Computed values

rhombohedral barium niobium arsenide (BaNbAs2) (No. 166), with the lattice vectors of BaNbP2 by OFR2 -> calculated band gap 0.00 eV
tetragonal AcSbOSe2 (No. 129) by HSE06 -> calculated band gap 0.25 eV